| Formula | Symmetry | Theory | Result |
|---|---|---|---|
| cubic barium difluoride | Fm-3m | r²SCAN | electron density of states mass 0.51 m_e; effective density of conduction states at 300 K 9.1e+18 per cm³; distance to the next conduction band 2.43 eV; hole mass 4.9 m_e; hole density of states mass 25 m_e; effective density of valence states at 300 K 3.1e+21 per cm³ |
| orthorhombic intermetallic TaIrZn | Cmcm | r²SCAN | formation energy -0.51 eV/atom |